DFT results

With r2SCAN meta-GGA, we obtain for half-Heusler MgCuSn a volume of the conventional unit cell of 235.9 Å³ and a number of atoms in the cell of 12.